Simulation summary

At the r²SCAN+U level, Ba2CuMgMn2F14 (P-1) shows a spontaneous polarization Ps of 0.0 μC cm⁻².

At the DFT-r2SCAN level, Mg₂InSbN₄ (Pmn2₁) shows a spontaneous polarization Ps of 113 μC cm⁻², a switching energy barrier ΔE (upper limit) of 99.1 meV per atom, a polar double-well depth (upper bound) of 99.1 meV per atom, an upper bound on the ideal switching field of 28.9 MV/cm and a total-energy difference E(nonpolar reference) − E(polar) of 99.1 meV per atom.